Computed values

- Mo3Ga(110) on a Pb3O4(100) substrate: r2SCAN+rVV10 shortest nearest-neighbor distance across the interface 1.97 Å, interfacial dipole shift -0.698 eV
- YCu5(0001) on a CaF2(111) substrate: r2SCAN+rVV10 shortest nearest-neighbor distance across the interface 2.11 Å, interfacial dipole shift 0.473 eV
- MgPd(100) on a Rh2S3(100) substrate: r2SCAN+rVV10 shortest nearest-neighbor distance across the interface 2.45 Å, interfacial dipole shift -1.48 eV
- WN(10-12) on a Cu3TaSe4(100) substrate: r2SCAN+rVV10 shortest nearest-neighbor distance across the interface 2.45 Å
- TiSi2(001) (Fddd) on a Fe3Al2Si3(001) substrate: r2SCAN+rVV10 shortest nearest-neighbor distance across the interface 2.21 Å, interfacial dipole shift -0.66 eV
- Y3Ge4(001) on a NaInSe2(01-12) substrate: r2SCAN+rVV10 shortest nearest-neighbor distance across the interface 2.72 Å, interfacial dipole shift -2.05 eV
- P-421c Pd4Se(001) on Pnma SrCO3(101): r2SCAN+rVV10 shortest nearest-neighbor distance across the interface 2.21 Å, interfacial dipole shift 1.26 eV
- Ag3Sn(100) on an AlN(10-10) substrate: r2SCAN+rVV10 shortest nearest-neighbor distance across the interface 2.21 Å, interfacial dipole shift 0.320 eV
- ZrW2(100) on a TaAs(001) substrate: r2SCAN+rVV10 shortest nearest-neighbor distance across the interface 2.55 Å
- Fm-3m Mg2Si(111) on Fd-3m C(111): r2SCAN+rVV10 shortest nearest-neighbor distance across the interface 2.08 Å
- hexagonal La(0001) on a Ca3BiN(110) substrate: r2SCAN+rVV10 shortest nearest-neighbor distance across the interface 2.35 Å, interfacial dipole shift 2.26 eV
- PaAs(100) on an As2Te3(100) substrate: r2SCAN+rVV10 shortest nearest-neighbor distance across the interface 3.07 Å, interfacial dipole shift -0.79 eV